Computed values

compound  method  G₀W₀ mean hole effective mass mh* [m0]
pyrochlore Ca2Ta2O7  G0W0@r2SCAN, with spin-orbit coupling where it matters, averaged at 300 K, over all directions  2.85